DFT results

Calculations on rutile-type zirconium(IV) oxide with N12 yield a unit-cell volume of 75.36 Å³ and a number of formula units Z of 2.

Calculations on orthorhombic ordered Cd<sub>0.25</sub>Zn<sub>0.75</sub>S<sub>0.5</sub>Se<sub>0.5</sub> (Amm2) with HSE06 yield a conventional cell volume of 365.0 Å³ and a number of atoms in the cell of 16.